Computed values

With r2SCAN+rVV10 with HSE06 band edges, we obtain for Fm-3m SrCl2(110) on R-3m RbSmO2(10-14) (remark: 4f levels left out) a valence-band edge of the film above that of the substrate of -1.47 eV and a conduction-band edge of the film above that of the substrate of 0.291 eV.
With r2SCAN, we obtain for ZrTi₅Rh₆ intermetallic (Cmmm, No. 65) a Fermi-level DOS projected onto Zr 4d orbitals (per eV per Zr atom) of 0.90, a Fermi-level DOS projected onto Ti 3d orbitals (per eV per Ti atom) of 0.98 and a Fermi-level DOS projected onto Rh 4d orbitals (per eV per Rh atom) of 0.37.
Calculations on Sc₄GeSiC₂ (P6̄m2, No. 187) with r2SCAN yield a K0 of 110 GPa.
Calculations on scandium nickel telluride (Sc₄NiTe) (P2₁/m, No. 11) with r2SCAN yield a K0 of 78 GPa.
Calculations on strontium palladium bromide (SrPdBr₆) (R3̄, No. 148) with HSE06 yield a calculated band-gap energy of 1.77 eV.
Calculations on CaNiGe3 (Pm-3n) with r2SCAN yield a crystallographic density Dx of 6.00 g/cm³, an energy above the convex hull of competing phases of 107 meV/atom, a cohesive energy Ec of 4.02 eV/atom and an electronic DOS g(EF) of 0.31 per eV per atom.
With r2SCAN+rVV10, we obtain for C₂Cl₄N₃P (Cmcm, No. 63) (-3% [001] uniaxial strain) a hole effective mass (harmonic mean over directions) of 1.817 m_e, an E_strained − E_unstrained of 2.338 meV/atom and a uniaxial stress (tension positive) of -1.480 GPa.
Calculations on the (101̄1) facet of silver manganese chromium sulfide (AgMn₃Cr₈S₁₆) (R3m, No. 160) (half a plane of S termination above Cr) with r2SCAN yield a work function φ of 5.67 eV.
With HSE06 + SOC, we obtain for GaGeAsSe (P3m1) an undoped conductivity σ along lattice vector a divided by scattering time τ at 600 K of 0.00013 ×10¹⁸ per Ω m s, an undoped conductivity σ along lattice vector a divided by scattering time τ at 900 K of 0.0089 ×10¹⁸ per Ω m s, an undoped electrical conductivity over relaxation time along the c axis at 600 K of 0.00029 ×10¹⁸ per Ω m s and an undoped electrical conductivity over relaxation time along the c axis at 900 K of 0.019 ×10¹⁸ per Ω m s.
Calculations on cobalt aluminum silicide (CoAlSi) (F4̄3m, No. 216) with r2SCAN yield an ε″ (interband, 3 eV) of 4.5 and an ε″ (interband, 5 eV) of 6.1.
With r2SCAN, we obtain for AlN (F-43m) (+2% biaxial strain in the (001) plane) an E_strained − E_unstrained of 7.104 meV/atom and an average in-plane stress (tensile positive) of 5.513 GPa.
With r2SCAN, we obtain for niobium iron germanide (Nb₄FeGe₃) (I4/mcm, No. 140) a Fe–Fe nearest-neighbor distance of 2.49 Å, a Ge–Ge nearest-neighbor distance of 2.49 Å, a distance between the nearest iron and germanium atoms of 2.54 Å and a distance between the nearest niobium and germanium atoms of 2.68 Å.
Calculations on Ta₃Pd intermetallic (Pm3̄n, No. 223) with PBEsol+DMFT yield a maximum long-time d-shell magnetic moment in the paramagnetic phase of 0.023 Bohr magnetons, a largest instantaneous d-electron local moment of 0.894 Bohr magnetons and a m*/m_band of 1.008.
Calculations on an Al-on-Ti substitution in barium titanium oxide (Ba₃Ti₂O₇) (Fmm2, No. 42) with r2SCAN with HSE06 band edges yield a zero-phonon line energy E_ZPL for capture of an electron by the defect with charge 0 of 2.92 eV, a lattice reorganization energy λ (e⁻ capture, initial q = 0) of 1.12 eV, a mean phonon energy Eph for capture of an electron by the 0 charge state of 54 meV, a Huang–Rhys factor S (lower bound, electron capture, q = 0) of 20.8, a configuration-coordinate crossing-point barrier for electron capture by the 0 charge state of 0.73 eV and an Eem (radiative e⁻ capture, initial charge 0) of 1.81 eV.
With r2SCAN+rVV10, we obtain for magnesium mercury selenide (MgHgSe₂) (Pmn2₁, No. 31) (evaluated at temperature T = 300 K) a median mean free path of heat-carrying phonons of 7.1 nm, a median group velocity vg of the heat carriers of 1.5 km/s and a median phonon lifetime (heat-carrying modes) of 4.1 ps.
Calculations on p-type carriers in Bi₄Te₃S₃ (R3m, No. 160) with r2SCAN + SOC (remark: The undoped crystal's own electrons and holes change the coefficient by 10 μV/K or more up to 10¹⁹ per cm³ at 300 K, up to 10²⁰ at 600 K and up to 10²⁰ at 900 K, and the second set's often at heavier doping and lower temperature too. Those values, of which some even have their sign reversed, hang on the gap, and on giving electrons and holes the same relaxation time. r2SCAN usually makes a gap too narrow. HSE06 gives these bands a gap of 0.03 eV) yield a Seebeck coefficient at 600 K and a carrier concentration of 1e+20 cm⁻³ of 114 μV K⁻¹ and a Seebeck coefficient at 600 K and a carrier concentration of 1e+21 cm⁻³ of 89 μV K⁻¹.